Calculated properties

According to r²SCAN, a neutral Ni vacancy in CaNi3Al2 (space group No. 191) (36-atom simulation cell) has a mean outward NN displacement Δr around the defect of 0.038 Å and a maximum host-atom displacement of 0.161 Å.